Calculated properties

According to DFT (r2SCAN), CsBa(CO₃)F (P-6m2, hexagonal) has a shortest C–O bond length of 1.29 angstrom, a shortest Ba–F bond length of 2.57 angstrom and a shortest Cs–O bond length of 3.22 angstrom.
According to HSE06 + SOC, conduction electrons in BaLaAuSeS₂ (Cmcm, orthorhombic) has a (PF/τ)_max (300 K, abs(S) ≥ 100 μV/K) of 6.0 ×10¹⁰ W/(m K² s).